DFT results

1. Na3TiCl6 (P2_1/c): r²SCAN+U constant-volume specific heat capacity at 298 K 0.716 J/g·K
2. La2AlN3 (C2/c): r2SCAN meta-GGA constant-volume specific heat capacity at 298 K 0.341 J/g·K
3. BaGa2GeSe6 (P1): r²SCAN+rVV10 constant-volume specific heat capacity at 298 K 0.287 J/g·K
4. AgCuF6 (R-3): r2SCAN meta-GGA constant-volume specific heat capacity at 298 K 0.588 J/g·K
5. WZ InP: r²SCAN+rVV10 constant-volume specific heat capacity at 298 K 0.309 J/g·K
6. Te2SO7 (Pmn21): r²SCAN+rVV10 constant-volume specific heat capacity at 298 K 0.437 J/g·K
7. ordered AgCd0.5Zn1.5GaS4 (P1): r2SCAN meta-GGA constant-volume specific heat capacity at 298 K 0.394 J/g·K
8. MnHfO3 (R-3): r²SCAN+U constant-volume specific heat capacity at 298 K 0.353 J/g·K
9. In5As3S3 (Pmm2): r²SCAN+rVV10 constant-volume specific heat capacity at 298 K 0.287 J/g·K
10. Li2Ag2TiS4 (I-42m): r2SCAN meta-GGA constant-volume specific heat capacity at 298 K 0.496 J/g·K
11. AgSc5Se8 (F-43m): r²SCAN+rVV10 constant-volume specific heat capacity at 298 K 0.342 J/g·K
12. PbCdOCl2 (P2_1/c): r2SCAN meta-GGA constant-volume specific heat capacity at 298 K 0.283 J/g·K
13. Ca6N2Se3 (R-3c): r2SCAN meta-GGA constant-volume specific heat capacity at 298 K 0.490 J/g·K
14. YIn2AlS6 (C2/c): r²SCAN+rVV10 constant-volume specific heat capacity at 298 K 0.416 J/g·K
15. La3ScO6 (Cmc2_1): r2SCAN meta-GGA constant-volume specific heat capacity at 298 K 0.373 J/g·K
16. AlPS4 (I222): r²SCAN+rVV10 constant-volume specific heat capacity at 298 K 0.659 J/g·K
17. luzonite-type InGa3P4 (P-43m): r2SCAN meta-GGA constant-volume specific heat capacity at 298 K 0.392 J/g·K
18. CuSnIrS4 (Imma): r2SCAN meta-GGA constant-volume specific heat capacity at 298 K 0.309 J/g·K